{"compound": "Mg30FeNbO32", "space_group": "P4/mmm, No. 123", "method": "r2SCAN+U", "spontaneous magnetization [T]": 0.019}
{"compound": "Mn4Sb3", "space_group": "C2/m, No. 12", "method": "r²SCAN", "spontaneous magnetization [T]": 0.31, "P(EF) [%]": -16}
{"compound": "BaCa14Mg", "space_group": "Amm2, No. 38", "method": "r²SCAN", "spontaneous magnetization [T]": 0.006}
{"compound": "Rb2AgCeBr6", "space_group": "P2_1/c, No. 14", "method": "r2SCAN+U", "spontaneous magnetization [T]": 0.033}
{"compound": "NaLi2CrF6", "space_group": "R3, No. 146", "method": "r2SCAN+U", "spontaneous magnetization [T]": 0.32}
{"compound": "Ce2US3", "space_group": "P-3m1", "method": "r²SCAN", "spontaneous magnetization [T]": 0.064}
{"compound": "Ca2LaY", "space_group": "P4mm", "method": "r²SCAN", "spontaneous magnetization [T]": 0.054, "P(EF) [%]": -42}
{"compound": "Sr3Ir7Zn2", "space_group": "R-3m, No. 166", "method": "r²SCAN", "spontaneous magnetization [T]": 0.050, "P(EF) [%]": -26}
{"compound": "RbUBS4", "space_group": "P2_1/m, No. 11", "method": "r²SCAN", "spontaneous magnetization [T]": 0.14}
{"compound": "FeRhIrZn", "space_group": "F-43m", "method": "r²SCAN", "spontaneous magnetization [T]": 0.94, "P(EF) [%]": 45}
{"compound": "Cs2Pd2NpS4", "space_group": "C2/m", "method": "r2SCAN+rVV10", "spontaneous magnetization [T]": 0.15, "P(EF) [%]": 7}
{"compound": "Rb2CuCrSe4", "space_group": "Fddd, No. 70", "method": "r2SCAN+rVV10", "spontaneous magnetization [T]": 0.051, "P(EF) [%]": 100}
{"compound": "U3Cu2Sb3", "space_group": "P63/mmc", "method": "r²SCAN", "spontaneous magnetization [T]": 0.51, "P(EF) [%]": 65}
{"compound": "Rb2LiNiF6", "space_group": "I4/mmm", "method": "r2SCAN+U", "spontaneous magnetization [T]": 0.086}
{"compound": "Nb2Ni9Cu", "space_group": "P4/mmm, No. 123", "method": "r²SCAN", "spontaneous magnetization [T]": 0.035, "P(EF) [%]": -58}
{"compound": "K3Mg2VF9", "space_group": "P-3m1, No. 164", "method": "r2SCAN+U", "spontaneous magnetization [T]": 0.18}